## RhCo4 (R-3m, No. 166)
MACE-MPA-0 (machine-learned potential) results
conventional cell volume (hexagonal axes): 178.0 Å³
number of atoms in the cell: 15

## ZnBiAsO5 (P-1, No. 2)
SevenNet-l3i5 (machine-learned potential) results
conventional cell volume (Z = 2): 226.4 Å³

## NbNi2Ag (P4/mmm, No. 123)
DFT (r2SCAN) results
volume of the unit cell (4 atoms): 55.90 Å³

## InGa4As4Sb (Cm, No. 8)
DFT-PBEsol results
volume of the unit cell: 496.6 Å³
number of formula units Z: 2